Simulation summary

CdCu<sub>2</sub>S<sub>2</sub>SiTe<sub>2</sub> in C2, #5, gap: HSE06, wavelength: 589, thickness: 500
functional: r2SCAN meta-GGA
calculated Kane energy parameter of the lowest vertical band-to-band transition: 1.57 eV

Ga2SnTe4 in I422
functional: r2SCAN+rVV10
calculated Kane energy parameter of the lowest vertical band-to-band transition: 2.08 eV

InNbNi<sub>2</sub>O<sub>6</sub> in R3, #146, gap: HSE06, wavelength: 589, thickness: 500
functional: r2SCAN+U
calculated Kane energy parameter of the lowest vertical band-to-band transition: 0.02 eV

Sn12PoS23 in R3, gap: HSE06, wavelength: 589, thickness: 500
functional: r2SCAN meta-GGA
calculated Kane energy parameter of the lowest vertical band-to-band transition: 0.04 eV

Cu<sub>2</sub>GeS<sub>2</sub>Se in Cc, #9
functional: r2SCAN+rVV10
calculated Kane energy parameter of the lowest vertical band-to-band transition: 1.31 eV